Task: estimate the r²SCAN+rVV10 result for melt-quenched amorphous In₁₉.₄Sn₁₁Zn₄.₆Ge₃O₆₁.₉ (remark: a learned potential made the glass).
Answer: phonon contribution to the entropy at 300 K 2.56 k_B per atom and zero-point energy (ZPE) 64.2 meV/atom

Task: estimate the r²SCAN+rVV10 result for amorphous Sn80Si12W8 oxide (remark: a learned potential made the glass).
Answer: phonon contribution to the entropy at 300 K 2.29 k_B per atom and zero-point energy (ZPE) 73.8 meV/atom

Q: What does r²SCAN+rVV10 give for melt-quenched amorphous Si₂₁.₅Mg₁₃.₈Al₃.₁O₆₁.₅ (remark: a learned potential made the glass)?
A: The phonon contribution to the entropy at 300 K is 1.78 k_B per atom and the zero-point energy (ZPE) is 94.3 meV/atom.

Task: estimate the r²SCAN+rVV10 result for melt-quenched amorphous Si₃₅.₆B₆.₈O₉.₈N₄₇.₈ (remark: a learned potential made the glass).
Answer: phonon contribution to the entropy at 300 K 1.194 k_B per atom and zero-point energy (ZPE) 115 meV/atom